Simulation summary

formula	symmetry	functional	result
tetragonal GaZn₂Mg₆N	P4/mmm	r²SCAN	unit cell volume (10 atoms) 201.2 Å³
tetragonal Pd₃NiRh₈Ti₄	I4/mmm	PBEsol	unit cell volume (32 atoms) 437.7 Å³; volume per atom 13.68 Å³